Simulation summary

## cubic LiTaIrGa (space group F-43m)
PET-OMat-S (machine-learned potential) results
lowest optical phonon at the zone centre (negative if imaginary): 167.2 cm⁻¹